Calculated properties

According to Boltzmann equation in r²SCAN+U, VHfO4 [Pca2_1, orthorhombic] (temperature: 300) has a mean relative phonon linewidth at room temperature (r2SCAN+U) of 2.2 % and a coherence fraction κ_C/κ_L at room temperature (r2SCAN+U, BTE) of 19.00 %. According to r2SCAN, Rh3AlLi4O8 [R-3m, rhombohedral] has a valence-band separation E_v1 − E_v2 of 0.07 eV. According to r²SCAN+rVV10, CuKBr2F [P2_1/m, monoclinic] has a nearest-neighbour bond length d(Cu–F) of 1.85 Å, a nearest-neighbour bond length d(Cu–Br) of 2.35 Å and a nearest-neighbour bond length d(K–F) of 2.55 Å. According to HSE06, B2 KH (biaxially strained by -1.2% in the (001) plane) has a lowest optical phonon frequency at Γ (imaginary shown as negative) of 417.3 cm⁻¹. At the r2SCAN level, Rh4Si5 [P2_1/m, monoclinic] shows a bulk modulus of 197 GPa. According to r²SCAN+U, V3O7 [I4/mmm, tetragonal] has a logarithmic derivative of the magnetic moment with respect to volume of 0.37 and a bulk modulus −V(∂P/∂V) of 164 GPa. According to PET-OMAD-S (machine-learned potential), Al3Ga3InSb7 [R3m, rhombohedral] has a lowest optical phonon frequency at Γ (imaginary shown as negative) of 24.47 cm⁻¹. At the PBEsol level, Be3Cd5S8 [R3m] shows a lowest optical phonon frequency at Γ (imaginary shown as negative) of 22.96 cm⁻¹, a mean electronic dielectric constant ε_∞ of 6.043, an average lattice thermal conductivity at room temperature of 3.694 W/m·K, a lattice thermal conductivity κ_⊥ (normal to c) at room temperature of 3.745 W/m·K, an average lattice thermal conductivity of the isotopically pure crystal at room temperature of 3.765 W/m·K and a static refractive index n(0) averaged over directions of 2.458. According to r2SCAN, IrNbSi [P2_1/m, monoclinic] has a mean atoms-in-molecules (AIM) basin volume for Nb of 13.3 Å3, a mean atoms-in-molecules (AIM) basin volume for Ir of 19.7 Å3 and a mean atoms-in-molecules (AIM) basin volume for Si of 11.5 Å3. At the r2SCAN level, U3Cu2S7 [P6_3, hexagonal] shows an average Cu Bader charge of 0.48 e, an average U Bader charge of 2.10 e and an average S Bader charge of -1.04 e. According to r2SCAN, CaYSi4 [I-4m2] has an E_f of -0.49 eV/atom. According to r²SCAN+rVV10, RbCrP2Se7 [C2] has an EFG tensor eigenvalue V_zz for Rb of 3.57 ×10²¹ V/m², a rubidium electric field gradient (EFG) asymmetry parameter of 0.69, an absolute value of eQV_zz/h at the rubidium nucleus of 11.5 MHz, a highest-frequency Rb NQR line of 6.20 MHz, an EFG tensor eigenvalue V_zz for Cr of -0.56 ×10²¹ V/m² and a chromium electric field gradient (EFG) asymmetry parameter of 0.24. According to HSE06, MgSc2Ir [P4/mmm] (remark: doubtful) has an avg. Fermi velocity v_F of 6.210 10⁵ m/s. At the LAK level, La6GePb2 [Amm2, orthorhombic] (remark: doubtful: it includes the strain energy of another functional's geometry) shows an E_f of -0.58 eV/atom. According to r²SCAN+rVV10, C16H14FeN5O3S [P-1] has a net magnetic moment μ of 0.00 μB/atom. At the AM05 level, C15 Co2Ta [Fd-3m, cubic] shows a site-resolved spin magnetic moment of Co of 0.31 μ_B. At the HSE06 + spin-orbit coupling level, electrons in the conduction band of AgGe2BO6 [C2/c, monoclinic] shows a Seebeck coefficient at 600 K and a carrier concentration of 1e+18 cm⁻³ of -468 μV K⁻¹, a Seebeck coefficient at 600 K and a carrier concentration of 1e+19 cm⁻³ of -273 μV K⁻¹ and a Seebeck coefficient at 600 K and a carrier concentration of 1e+20 cm⁻³ of -106 μV K⁻¹. At the r²SCAN+rVV10 with HSE06 band edges level, an orthorhombic SrGa2Te4(010)/trigonal La2O2Se(0001) heterostructure shows a VBO (SrGa2Te4 relative to La2O2Se) of 0.412 eV and a CBO (SrGa2Te4 relative to La2O2Se) of -2.00 eV. At the PBEsol+DMFT at 600 K with a fixed double counting level, Cr4S5 [Cmcm, orthorhombic] (double counting: fixed, bands: pbesol, kelvin: 600) shows a share of the density of states projected onto magnetic ions at the poorer gap edge in dynamical mean-field theory (0 if there is no gap or a wide band sets it) of 0.00 % and a DMFT average long-lived local moment per Cr atom of 3.53 μ_B. According to r²SCAN with HSE06 band edges, B vacancy in Ba2(BO3)Br [P-3m1] has a (+/2+) thermodynamic transition level above the valence band edge of 0.61 eV, a (+/2+) thermodynamic transition level below the conduction band edge of 4.27 eV, a (0/+) thermodynamic transition level above the valence band edge of 2.21 eV, a (0/+) thermodynamic transition level below the conduction band edge of 2.68 eV, a (-/0) thermodynamic transition level above the valence band edge of 2.23 eV and a (-/0) thermodynamic transition level below the conduction band edge of 2.66 eV. At the r2SCAN level, Ta4Sb [I4/m] shows a tantalum 5d density of states at the Fermi energy per eV per tantalum atom of 0.72, an antimony 5s density of states at the Fermi energy per eV per antimony atom of 0.030 and an antimony 5p density of states at the Fermi energy per eV per antimony atom of 0.058. At the r2SCAN level, Al10Mn [Fd-3m, cubic] shows a modulus of elasticity in shear of 43.6 GPa, a Young modulus of 112 GPa, a Poisson's ratio (μ) of 0.28, a ρ_calc of 2.97 g/cm^3, a bulk modulus −V(∂P/∂V) of 84.1 GPa and a universal elastic anisotropy (A_U) of 0.23. At the r2SCAN level, Li2TiV2S6 [C2/m] shows a calculated bandgap of 0.00 eV. According to r2SCAN, Hf [P6_3/mmc, hexagonal] has a free-carrier plasma frequency of 4.4 eV, a square root of the mean-square Fermi velocity of 0.39 ×10⁶ m/s, a spin-summed density of states at the Fermi energy of 1.12 per eV per atom, a dimensionless electron–phonon coupling (EPC) strength λ of 0.80, a transport electron-phonon coupling constant of 0.88 and a λ_tr-weighted median phonon energy of 12 meV. Experimentally, Hf (hcp, P63/mmc) has an electron–phonon coupling constant of 0.41 (by McMillan's formula, from Tc and Debye temperature with mu* = 0.17). According to r2SCAN, the YInB2O6(10-14) surface [R-3, rhombohedral] (O-terminated, with O and YInB2O2 beneath) has a displacement of surface oxygen atoms away from the middle of the slab of -0.14 Å. At the r²SCAN+rVV10 level, the InCuTeS(101) surface [I2_12_12_1, orthorhombic] shows a specific surface energy of 0.48 J/m2. At the r2SCAN level, Sc3Hf2B4C2H2 [R-3m, rhombohedral] shows a ρ_calc of 6.77 g/cm^3, a decomposition energy (negative if stable) of 38 meV atom⁻¹, a crystal binding energy relative to isolated atoms of 6.23 eV/atom and an electronic density of states at the Fermi level N(E_F) of 0.17 per eV per atom. According to r2SCAN, Al2ScCON [R-3m, rhombohedral] (600 K) has a κ_L of 13 W/m·K, an isotopically pure lattice thermal conductivity of 13 W/m·K, a lattice thermal conductivity including grain-boundary scattering (100 nm grains) of 8.7 W/m·K, a lattice component of thermal diffusivity of 3.9 mm²/s, a C_V of 3.34 MJ/(m³ K) and a heat-capacity-weighted relative anharmonic linewidth (% of phonon frequency) of 2.1. According to r2SCAN, CmCrPo2O [C2/m, monoclinic] has a magnitude of the Cm spin magnetic moment with spin-orbit coupling of 6.18 μ_B. At the r2SCAN level, alpha-cristobalite SiO2 [P41212] shows an electron Fröhlich parameter α_e of 1.73, a polaronic binding energy of a conduction electron of 183 meV, an electron-polaron mass m_pol of 0.75 mₑ, a hole Fröhlich parameter α_h of 3.62, a hole-polaron binding energy E_b of 395 meV and a hole-polaron mass m_pol of 5.1 mₑ. At the r2SCAN level, NbKO2F2 [Ama2, orthorhombic] shows a high-frequency dielectric constant of 3.18, a lowest optical phonon frequency at Γ of 32 cm⁻¹, a highest Γ-point phonon frequency including LO–TO splitting of 896 cm⁻¹ and an average frequency ω_avg of the polar lattice vibrations of 33 cm⁻¹. At the r2SCAN level, Be2BaSi2O7 [Pmn2_1, orthorhombic] shows an elastic stiffness constant C11 of 175 GPa, an elastic stiffness constant C12 of 54.2 GPa, an elastic stiffness constant C13 of 33.7 GPa, an elastic stiffness constant C22 of 203 GPa, an elastic stiffness constant C23 of 42.5 GPa and an elastic stiffness constant C33 of 200 GPa.